Calculated properties

- Cu2HgSnS4 (I-4): RPBE cell volume V (Z = 2) 372.7 Å³
- MnAu$_2$O$_4$ (I4$_1$/a, No. 88): r²SCAN+U cell volume V (Z = 4) 342.2 Å³
- O$_2$H$_4$SeBr$_2$ (P1, No. 1): r²SCAN+D4 cell volume V 158.1 Å³, number of formula units Z 1
- AuAl (P6$_3$/mmc, No. 194): OFR2 cell volume V (Z = 2) 72.42 Å³, volume per atom 18.11 Å³
- ScAu$_3$O$_6$ (P$\bar{1}$, No. 2): DFT-r2SCAN cell volume V (Z = 1) 135.5 Å³
- RuPd$_3$Si$_2$Ge$_2$ (Pm, No. 6): DFT-PBEsol cell volume V (Z = 1) 118.2 Å³
- HgZnTe$_2$ (R3m, No. 160): DFT-PBE cell volume V (hexagonal axes) 397.4 Å³, number of formula units Z 3, volume per atom 33.12 Å³
- Ga4GeAs2Se (I-42m): r²SCAN+rVV10 cell volume V 367.8 Å³, number of formula units Z 2, volume per atom 22.99 Å³